First-principles data

## ScF₃ [P6₃/mmc, #194]
PBEsol results
unit cell volume (8 atoms): 78.29 Å³

## CoAg₈ [I4/mmm, #139]
PET-OMat-S (machine-learned potential) results
unit cell volume: 308.6 Å³
number of formula units Z: 2

## Mg₄Hg₂TeS₅ [P1, #1]
PBEsol results
unit cell volume (Z = 1): 298.7 Å³

## CaCoF₄ [I4₁/a, #88]
r2SCAN+U results
unit cell volume: 300.5 Å³
number of atoms in the cell: 24
volume per atom: 12.52 Å³